Computed values

* Pt5Ge (#12): DFT (r2SCAN) E_hull 102 meV atom⁻¹, cohesive energy 5.49 eV per atom, density of states at the Fermi energy 0.66 per eV per atom, Sommerfeld parameter γ from the bare DOS at EF 9.36 mJ/(mol K²), ρ 18.91 g cm⁻³, energy of formation including the spin-orbit interaction -0.092 eV per atom